Crystal	Symmetry	Theory	Result
Pb2STe	R-3m	PET-MAD-S 1.6 (machine-learned potential)	unit cell volume (hexagonal axes, 12 atoms) 369.3 Å³
Nb	Im-3m	PET-OMAD-S (machine-learned potential)	unit cell volume (2 atoms) 35.08 Å³; volume per atom 17.54 Å³
HZn2PO5	P-1	DFT-PBE	unit cell volume (Z = 2) 197.9 Å³
In3GaSbAs3	P3m1	optB88-vdW	unit cell volume 240.5 Å³; number of formula units Z 1
InAl2NP2	P3m1	PET-MAD-S 1.6 (machine-learned potential)	unit cell volume (6 atoms) 111.7 Å³
Hf3ZrS8	P2/m	PET-OMat-S (machine-learned potential)	unit cell volume 268.8 Å³; number of atoms in the cell 12
A-type cerium(III) oxide	-	MACE-MPA-0 (machine-learned potential)	unit cell volume (5 atoms) 76.23 Å³
Sr2ScIrAsO3	P4/nmm	DFT-r2SCAN	unit cell volume 260.5 Å³; number of atoms in the cell 16
Zr2SeS	Imma	PET-OMat-S (machine-learned potential)	unit cell volume 312.6 Å³; number of formula units Z 4
rock-salt magnesium sulfide	-	DFT-PBEsol	unit cell volume 139.2 Å³; number of formula units Z 4
ScNi5	Cmmm	DFT-r2SCAN	unit cell volume (12 atoms) 141.7 Å³; volume per atom 11.81 Å³
La2InGe	Amm2	r2SCAN+D3(BJ)-ATM	unit cell volume (8 atoms) 236.9 Å³; volume per atom 29.62 Å³